DFT results

Na6Ta4O13 (space group P21); a calculation of effective masses (r2SCAN on HSE06's structure, without spin-orbit coupling) (remark: or more); largest principal value of the conduction-band effective mass tensor: 50 m_e; mh* along the heaviest direction: 50 m_e